Calculated properties

MgO [Fm-3m] was studied in DFT-PBE, where its unit cell volume equals 77.08 Å³ and its number of formula units Z equals 4. SnS2 [I-42d, No. 122] was studied in r2SCAN+D3(BJ), where its volume of the conventional unit cell (12 atoms) equals 324.9 Å³.